Simulation summary

According to r²SCAN0, smithsonite (ZnCO3) has an E_f of -1.64 eV atom⁻¹. Experimentally, it has a formation enthalpy of -192.9 kcal/mol (298 K). According to r²SCAN+rVV10, C4H16In2N2S7Sb2 (No. 15) has a minimum nitrogen–hydrogen bond distance d_min of 1.03 Å, a minimum hydrogen–carbon bond distance d_min of 1.09 Å, a minimum hydrogen–sulfur bond distance d_min of 2.30 Å, a minimum indium–sulfur bond distance d_min of 2.46 Å and a minimum antimony–sulfur bond distance d_min of 2.46 Å. At the DFT (r2SCAN) level, SrPdAu4In intermetallic (No. 119) shows a per-atom electron population of the occupied In(5p) states of 2.4 and a barycentre of the filled part of the In 5p band referenced to the Fermi energy of -3.79 eV. At the r²SCAN+DMFT at 600 K with a fixed double counting level, V7Co intermetallic (No. 229) (remark: with mostly assumed scattering) shows an electronic thermal conductivity κe in the paramagnetic state at 600 K from DMFT of 57.1 W/m-K. According to r²SCAN+U, Fe2WO6 (Pbcn) has a total magnetic moment per atom of 0.00 Bohr magnetons per atom. At the HSE06+BSE level, rubidium lithium tungsten oxide (RbLiWO4) (No. 82) shows a binding energy of the lowest zero-momentum exciton of 2.660 eV, an energy of the lowest optically active exciton of 3.986 eV and a refractive index n at 589 nm with electron-hole interaction of 1.693. At the TM level, Zr2PtPd (Cmmm) (on the lattice of Ti2PtPd) shows a mean density of states in a window of roughly ±0.2 eV centred on EF of 0.746 states/eV per atom and an average Fermi velocity of 5.849 10⁵ m/s. At the rVV10 level, TiZrTaS6 (P3m1) (remark: without LO-TO splitting) shows a highest optical phonon frequency at Γ of 362 cm-1.